CaPtCd [Pnma]
functional: r²SCAN
C11: 108 GPa
C12: 57.3 GPa
C13: 51.5 GPa
C22: 98.3 GPa
C23: 75.4 GPa
C33: 124 GPa

Y4GaTe3 [Cmmm]
functional: r2SCAN+rVV10
C11: 109 GPa
C12: 20.0 GPa
C13: 60.4 GPa
C22: 144 GPa
C23: 21.3 GPa
C33: 103 GPa

Ba2Ta2TeO10 [Pbca]
functional: r²SCAN
C11: 213 GPa
C12: 51.2 GPa
C13: 54.3 GPa
C22: 117 GPa
C23: 50.8 GPa
C33: 147 GPa

KOs₂O₆ [P1̄]
functional: r²SCAN
C11: 137 GPa
C12: 56.3 GPa
C13: 69.4 GPa
C22: 288 GPa
C23: 85.8 GPa
C33: 194 GPa

SrP₃ [C2/m]
functional: r²SCAN
C44: 32.8 GPa
C55: 23.8 GPa
C66: 25.7 GPa
C15: 7.4 GPa
C25: 8.6 GPa
C35: -1.3 GPa

Pb₃ZrTi₂O₉ [Cm]
functional: r²SCAN
C46: 5.3 GPa

La₂NiPd₃Al₂ [P3m1]
functional: r²SCAN
C11: 154 GPa
C12: 72.7 GPa
C13: 61.2 GPa
C33: 110 GPa
C44: 25.5 GPa
C14: 2.5 GPa

MnCrNbTe4 [Cm]
functional: r²SCAN
C44: 33.8 GPa
C55: 24.5 GPa
C66: 22.2 GPa
C15: -8.0 GPa
C25: 6.8 GPa
C35: 5.9 GPa

Cu₂NiV₃(PO₄)₆ [P1]
functional: r2SCAN+U
C24: 10.6 GPa
C25: -4.4 GPa
C26: 23.1 GPa
C34: 13.3 GPa
C35: -19.3 GPa
C36: 0.2 GPa

La₂RhGe₂ [C2/m]
functional: r²SCAN
C44: 21.4 GPa
C55: 39.3 GPa
C66: 22.9 GPa
C15: -5.8 GPa
C25: -6.9 GPa
C35: -17.7 GPa

cubic Ti₃Sb
functional: r²SCAN
C11: 238 GPa
C12: 61.5 GPa
C44: 51.9 GPa

orthorhombic Ba₂EuCu₃O₇
functional: r²SCAN
C44: 59.2 GPa
C55: 47.3 GPa
C66: 90.7 GPa

NiAs-type TiS
functional: r²SCAN
C11: 191 GPa
C12: 113 GPa
C13: 105 GPa
C33: 305 GPa
C44: 165 GPa

Y(OH)Se [P2₁/m]
functional: r²SCAN
C11: 150 GPa
C12: 39.1 GPa
C13: 46.7 GPa
C22: 116 GPa
C23: 35.1 GPa
C33: 101 GPa

BaMgO₂ [Cmcm]
functional: r²SCAN
C44: 28.9 GPa
C55: 49.5 GPa
C66: 35.5 GPa

Y₆SiTe₅ [C2/m]
functional: r2SCAN+rVV10
C46: 19.1 GPa

Ca4Ta6O19 [I23]
functional: r²SCAN
C11: 208 GPa
C12: 50.2 GPa
C44: 15.6 GPa

ThAgAsO [P4/nmm]
functional: r²SCAN
C11: 226 GPa
C12: 88.9 GPa
C13: 80.2 GPa
C33: 136 GPa
C44: 58.4 GPa
C66: 75.3 GPa

ScI3 [R-3]
functional: r2SCAN+rVV10
C15: -1.2 GPa

ZnAl₂Te₃Se [P1]
functional: r2SCAN+rVV10
C24: 3.4 GPa
C25: 0.3 GPa
C26: 2.7 GPa
C34: 2.9 GPa
C35: -3.8 GPa
C36: 0.2 GPa

V₃Te₂Se₂ [C2/m]
functional: r²SCAN
C46: 2.4 GPa

CaY₃Mg₄ [P4/mmm]
functional: r²SCAN
C11: 88.2 GPa
C12: -1.1 GPa
C13: 31.3 GPa
C33: 56.3 GPa
C44: 40.8 GPa
C66: 12.5 GPa

Y3Mg2Rh3Zn [Amm2]
functional: r²SCAN
C44: 33.8 GPa
C55: 47.2 GPa
C66: 45.2 GPa

Sc₅Ni₄Zn [P4/mmm]
functional: r²SCAN
C11: 165 GPa
C12: 79.4 GPa
C13: 84.8 GPa
C33: 139 GPa
C44: 50.9 GPa
C66: 51.8 GPa